Q: What does DFT (r2SCAN) give for orthorhombic PdAgF5 (space group Immm)?
A: The ε2^inter(3 eV) is 1.8 and the ε2^inter(5 eV) is 1.1.

Task: estimate the DFT (r2SCAN) result for tetragonal Mo2VNb (space group P4/mmm) (remark: metallic, and in good metals electrons carry most of the heat).
Answer: electronic thermal conductivity κe at 300 K estimated using the Wiedemann-Franz law 140 W/m-K, B/G 3.39, longitudinal elastic wave velocity (vl) 5.97 km s⁻¹, shear sound velocity 2.75 km s⁻¹, Debye velocity 3.10 km s⁻¹, Debye temperature (ΘD) 370 K and minimum lattice thermal conductivity κ_min 1.0 W/m-K

Task: estimate the r2SCAN with HSE06 band edges result for a vanadium-for-calcium substitution in orthorhombic BiAgCa2S4 (space group Fmm2) (in the growth regime where the defect forms most readily).
Answer: formation energy with the Fermi level at midgap 0.93 eV

Q: What does r2SCAN+rVV10 give for monoclinic C4H14N2O6S2Zn (space group C2/c)?
A: The modulus of elasticity in shear is 6.5 GPa, the elastic modulus (E) is 17.8 GPa, the Poisson's ratio is 0.38, the volumetric mass density is 1.86 g/cc, the B is 21.4 GPa and the AU is 5.2.

Q: What does r2SCAN+rVV10 give for a film of rhombohedral LaAlO3(01-12) on orthorhombic ZnAs(100)?
A: The shortest nearest-neighbor distance across the interface is 1.92 Å.

Task: estimate the r2SCAN+rVV10 result for Rb3AcNp2Te6 (space group C2/m).
Answer: ΔE_hull 5 meV per atom, E_coh 4.14 eV per atom and volumetric mass density 5.93 g/cc

Task: estimate the r2SCAN+rVV10 result for rhombohedral TlMgP (space group R-3m).
Answer: Drude plasma energy ħΩ_p 1.01 eV, root-mean-square Fermi velocity 3.88 ×10⁵ m/s, ρ·λ 200 ×10⁻¹⁶ Ω m², lowest Drude plasma frequency 0.84 eV, largest intraband plasma frequency 1.29 eV and product of resistivity and electron mean free path along the most favourable axis 131 ×10⁻¹⁶ Ω m²

Task: estimate the DFT (r2SCAN) result for monoclinic TiZr2N2 (space group C2/m).
Answer: modulus of elasticity in shear 123 GPa, elastic modulus (E) 306 GPa, Poisson's ratio 0.25, volumetric mass density 6.36 g/cc, B 203 GPa and AU 0.11

Task: estimate the DFT (r2SCAN) result for bcc Pb.
Answer: density of states at the Fermi level with spin-orbit coupling 0.66 per eV per atom

Task: estimate the r2SCAN + spin-orbit coupling result for electrons in Cu2InBSe4 (space group I-4).
Answer: Seebeck coefficient α for a doping density of 1e+18/cm³ at 900 K -376 uV/K, Seebeck coefficient α for a doping density of 1e+19/cm³ at 900 K -203 uV/K and Seebeck coefficient α for a doping density of 1e+20/cm³ at 900 K -104 uV/K

Task: estimate the r2SCAN+rVV10 result for Eu(OH)2Br (space group P21/m).
Answer: local magnetic moment on Eu 6.02 μ_B and local magnetic moment on Br -0.05 μ_B

Task: estimate the r2SCAN+rVV10 result for Pnma ZrPtGe(100) on Pm-3m PbTiO3(100) (remark: this method failed a lab check: work of separation).
Answer: work of separation W_sep 3.53 J/m2